* triclinic Rb9In4As7 in P-1: r2SCAN unit cell volume (40 atoms) 1420 Å³, volume per atom 35.49 Å³
* monoclinic Y2ScInN4 in C2/m: PBEsol unit cell volume 209.1 Å³, number of atoms in the cell 16
* orthorhombic Ti2TaV2B6 in Cmmm: r2SCAN unit cell volume 210.1 Å³, number of atoms in the cell 22, volume per atom 9.550 Å³
* tetragonal lead zirconate in P4mm: AM05 unit cell volume 72.24 Å³, number of formula units Z 1
* CsBaP in P4/nmm: LDA unit cell volume (Z = 2) 230.9 Å³, volume per atom 38.48 Å³
* trigonal TiMoC in P3m1: PBEsol unit cell volume 36.88 Å³, number of atoms in the cell 3
* tetragonal MgZn2SeTe2 in I-4m2: PBEsol unit cell volume (12 atoms) 332.0 Å³
* brownmillerite Sr2In2O5: r2SCAN+D3(BJ)+SOC unit cell volume (Z = 4) 555.9 Å³, volume per atom 15.44 Å³
* trigonal Mn2TeSe3 in P-3m1: r2SCAN+rVV10 unit cell volume 266.2 Å³, number of formula units Z 2
* rhombohedral Sn8Si7C in R3m: r2SCAN unit cell volume (hexagonal axes) 1238 Å³, number of atoms in the cell 48
* BaCdSe2 in Pnma: r2SCAN+rVV10 unit cell volume 472.8 Å³, number of atoms in the cell 16
* monoclinic V5Al2 in C2/m: PET-OMat-S (machine-learned potential) unit cell volume (Z = 2) 197.0 Å³, volume per atom 14.07 Å³
* trigonal MgCd2Zn3Te6 in P3m1: r2SCAN unit cell volume (Z = 1) 379.2 Å³
* orthorhombic Mn2Fe3Pt2Pd in Pmm2: HSE06 (remark: not the ground state) unit cell volume 117.0 Å³, number of formula units Z 1
* tetragonal LiAgCl2 in I41/amd: LDA unit cell volume 283.9 Å³, number of atoms in the cell 16
* Pd8Cu in I4/mmm: PBEsol unit cell volume (Z = 2) 256.2 Å³, volume per atom 14.23 Å³
* orthorhombic Li3Sr3Ni4N4 in Immm: r2SCAN unit cell volume (28 atoms) 467.9 Å³, volume per atom 16.71 Å³
* ilmenite-type ZnGeO3 in R-3: PBEsol unit cell volume (hexagonal axes, 30 atoms) 297.2 Å³, volume per atom 9.908 Å³
* hexagonal ZnSi2O5 in P6/mmm: r2SCAN unit cell volume 274.2 Å³, number of formula units Z 2, volume per atom 17.14 Å³
* MgCd2ZnO4 in P3m1: PBE unit cell volume 116.7 Å³, number of formula units Z 1
* tetragonal Sr2Pd3Sb4 in I4/mmm: r2SCAN unit cell volume 901.8 Å³, number of formula units Z 4
* Ti2HfGa5 in I4mm: PBEsol unit cell volume 256.7 Å³, number of formula units Z 2, volume per atom 16.04 Å³
* orthorhombic InAl2N3 in Cmc21: PBEsol unit cell volume 286.0 Å³, number of formula units Z 4
* rhombohedral NaW3C2N2 in R3m: r2SCAN unit cell volume (hexagonal axes, 24 atoms) 257.0 Å³, volume per atom 10.71 Å³
* tetragonal CaMnIrGe2 in I-4m2: PET-OMat-S (machine-learned potential) unit cell volume 180.4 Å³, number of atoms in the cell 10
* tetragonal Rh4PdGa5 in P4/mmm: PBEsol unit cell volume 137.3 Å³, number of formula units Z 1
* rhombohedral Y2ScAlO6 in R-3: MACE-MPA-0 (machine-learned potential) unit cell volume (hexagonal axes, 30 atoms) 350.7 Å³
* tetragonal Y4AgAl3 in P4/mmm: r2SCAN unit cell volume (Z = 1) 188.6 Å³
* Ga5AlAs6 in P3m1: GFN1-xTB (tight binding) unit cell volume (Z = 1) 283.9 Å³
* cubic V2MnNi in Fm-3m: r2SCAN unit cell volume (Z = 4) 198.4 Å³
* tetragonal tin monoxide: PBE+D3(BJ) unit cell volume (4 atoms) 70.12 Å³, volume per atom 17.53 Å³
* orthorhombic Co2PtNi in Cmmm: EAM (force field) unit cell volume 94.06 Å³, number of formula units Z 2